DFT results

r²SCAN predicts that monoclinic Ca-Sc-Mn compound CaSc₅Mn₃ (space group P2₁/m, no. 11) has a D_calc of 3.46 g/cc, an energy relative to competing phases of 70 meV per atom, an E_coh of 3.54 eV per atom and a Fermi-level density of states of 0.74 per eV per atom.

r²SCAN gives filled skutterudite Fe₄SrSb₁₂ a mean on-site interatomic force constant (IFC) for Sr of 52 N/m, a mean on-site interatomic force constant (IFC) for Fe of 177 N/m and a mean on-site interatomic force constant (IFC) for Sb of 117 N/m.

r²SCAN gives Ca2PtIn3 (space group P63/mmc) a main component V_zz of the EFG tensor at Ca of 0.81 ×10²¹ V/m², an asymmetry parameter η of the Ca EFG tensor of 0.00, a magnitude of the Ca quadrupole coupling constant of 0.800 MHz, a highest pure quadrupole resonance frequency of calcium of 0.171 MHz, a main component V_zz of the EFG tensor at In of -9.90 ×10²¹ V/m² and an asymmetry parameter η of the In EFG tensor of 0.24.

r2SCAN+rVV10 gives monoclinic yttrium indium telluride (YInTe₂) (space group C2/m, no. 12) an elastic tensor component C46 of -2.8 GPa.

r²SCAN predicts that tetragonal ScCu₂LaO₂Se₂ (space group P4mm, no. 99) has a main component V_zz of the EFG tensor at La of 0.96 ×10²¹ V/m², an asymmetry parameter η of the La EFG tensor of 0.00, a magnitude of the La quadrupole coupling constant of 4.78 MHz, a highest pure quadrupole resonance frequency of lanthanum of 1.02 MHz, a main component V_zz of the EFG tensor at Cu of 1.82 ×10²¹ V/m² and an asymmetry parameter η of the Cu EFG tensor of 0.68.

r2SCAN+U gives Tl2MoF5 (space group C2/c) a calculated band gap E_g of 2.98 eV.

the RPA on formation and cohesion (on r2SCAN's orbitals) predicts that monoclinic CaGeTe₂ (space group Pm, no. 6) has a RPA atomization energy per atom of 3.37 eV per atom and a compound formation energy from RPA total energies of -0.90 eV per atom.

PBEsol gives NbV3Pt6Zn2 (space group I4mm) a density of states within about 0.4 eV of the Fermi energy of 0.632 states/eV per atom, a G_H of 117.7 GPa, a VRH-averaged elastic modulus E of 302.9 GPa, a highest Γ-point phonon frequency of the simulation cell of 294.4 cm-1, a mixing energy relative to V₂Pt₃Zn and Nb₂Pt₃Zn in the P4/mmm structure of 6.212 meV per atom and a VRH Poisson's ratio of 0.287.

r²SCAN gives tetragonal Y-Ni-Au-Al compound Y₂NiAuAl₆ (space group P4mm, no. 99) an unscreened plasma frequency of 4.64 eV, a √⟨v_F²⟩ of 6.59 ×10⁵ m/s, a ρ_0 × λ of 16.0 ×10⁻¹⁶ Ω m², a smallest principal plasma frequency of 4.11 eV, a Drude plasma energy (maximum over directions) of 4.88 eV and a ρλ product along the best axis of 15.1 ×10⁻¹⁶ Ω m².

r²SCAN gives zircon-type YbAsO₄ a modulus of the Yb atomic spin moment with SO coupling of 0.88 μ_B.

PET-OMat-S (machine-learned potential) predicts that orthorhombic Pd-Cd-Ga compound PdCd₂Ga (space group Fmmm, no. 69) (in the PdAu₂Ga lattice) has a highest Γ-point phonon frequency of the simulation cell of 212.5 cm-1.

r2SCAN+D3(BJ) gives CsYLuF7 (space group Amm2) a formation energy of -4.20 eV per atom.

r²SCAN predicts that tetragonal Mg-Ti-Rh compound MgTi₂Rh₃ (space group P4/mmm, no. 123) has a ħω_p (intraband, unscreened) of 3.48 eV, a smallest eigenvalue of the unscreened plasma frequency tensor of 1.94 eV, an energy of the lowest-lying plasmon of 10.75 eV, a solar absorptance α_s (opaque) of 46 %, a luminous transmittance T_lum for a 10 nm thin film of 26 % and a spectral width of the indefinite-permittivity range of 0.00 eV.

HSE06 gives rhombohedral La-Zr-Zn compound La₂Zr₃Zn₂ (space group R3m, no. 160) a density of states within about 0.2 eV of the Fermi energy of 0.592 states/eV per atom.

r2SCAN+rVV10 gives GaGeAsSe (space group P3m1) a mean phonon frequency ⟨ω⟩ for Ga atoms of 174 cm-1, a mean phonon frequency ⟨ω⟩ for Ge atoms of 192 cm-1, a mean phonon frequency ⟨ω⟩ for As atoms of 169 cm-1 and a mean phonon frequency ⟨ω⟩ for Se atoms of 151 cm-1.

r²SCAN gives trigonal scandium hafnium nitride (ScHfN) (space group P3m1, no. 156) a d ln μ/d ln V of the magnetic moment μ of -0.69 and a bulk modulus of 139 GPa.